Calculated properties

rhombohedral AsCl3 [R-3] was studied in r2SCAN+D3(BJ), where its volume of the unit cell (hexagonal axes, 24 atoms) equals 717.4 Å³.
Hf2ZrNbN [P4/mmm] was studied in r2SCAN, where its unit-cell volume (Z = 1) equals 88.95 Å³.
Within PBE+D3(BJ), tetragonal GeO2 [I-4m2] is found to have a volume of the conventional unit cell of 409.2 Å³ and a number of atoms in the cell of 24.
Ga4AlAs2Sb3 [Imm2] was studied in r2SCAN, where its conventional cell volume equals 527.5 Å³ and its number of formula units Z equals 2.
Within r2SCAN+rVV10, tetragonal LiHf4N5 [I4/m] is found to have a conventional cell volume (Z = 2) of 223.2 Å³ and a volume per atom of 11.16 Å³.
Within r2SCAN, tetragonal Sr4CuZnW2O12 [P4/m] is found to have a cell volume (20 atoms) of 248.4 Å³.
Au3Ge2Sb2 [P-1] was studied in r2SCAN, where its unit cell volume (Z = 1) equals 151.8 Å³.
Within PBEsol, PbFCl-type SrFCl is found to have a unit cell volume of 115.3 Å³ and a number of atoms in the cell of 6.
trigonal HfSn2S3Se3 [P3m1] was studied in r2SCAN+D3(BJ)-ATM, where its unit cell volume equals 221.3 Å³ and its number of formula units Z equals 1.
Within PBEsol, cubic Be4Se3O [P-43m] is found to have a unit cell volume (Z = 1) of 111.0 Å³ and a volume per atom of 13.88 Å³.
Within r2SCAN, tetragonal HfPS [P4/nmm] is found to have a unit cell volume (6 atoms) of 99.78 Å³.
rhombohedral Bi2Te3 [R-3m] was studied in CHGNet 0.3.0+D3(BJ) (machine-learned potential), where its unit cell volume (hexagonal axes, Z = 3) equals 502.7 Å³ and its volume per atom equals 33.52 Å³.
trigonal SnNbS3Se [P3m1] was studied in LDA, where its unit cell volume (6 atoms) equals 122.6 Å³.
Within r2SCAN+D3(BJ), AuC6F5 [Cmcm] is found to have a conventional cell volume of 612.5 Å³ and a number of atoms in the cell of 48.
Within LDA, orthorhombic GeF2 [Pnma] is found to have a cell volume V (Z = 4) of 169.9 Å³.
Pb4MgS5 [I4] was studied in PET-MAD-S 1.6 (machine-learned potential), where its volume of the unit cell equals 505.0 Å³ and its number of atoms in the cell equals 20.
cubic CrFeCoSi [F-43m] was studied in PET-OMat-S (machine-learned potential), where its unit cell volume (16 atoms) equals 180.2 Å³.
Within Stillinger-Weber (force field), Zn2SSe [P3m1] is found to have a unit cell volume of 85.70 Å³ and a number of formula units Z of 1.
Within RPBE, trigonal LiPtO6Cl [P312] is found to have a volume of the conventional unit cell (9 atoms) of 105.1 Å³.
tetragonal LuYIr8B8 [P-4m2] was studied in r2SCAN, where its unit cell volume (Z = 1) equals 213.7 Å³.
Ti5Ru7Sb3 [R3m] was studied in r2SCAN, where its unit cell volume (hexagonal axes, Z = 3) equals 710.5 Å³.
tetragonal ordered Si2.5Ge0.5C [P-42m] was studied in PET-OMAD-S (machine-learned potential), where its unit cell volume equals 118.2 Å³, its number of atoms in the cell equals 8 and its volume per atom equals 14.77 Å³.
monoclinic Cs2KIn2I5 [C2/m] was studied in r2SCAN, where its cell volume (20 atoms) equals 984.4 Å³.
Within r2SCAN, orthorhombic K2BeSe2 [Ibam] is found to have a volume of the unit cell (20 atoms) of 534.4 Å³.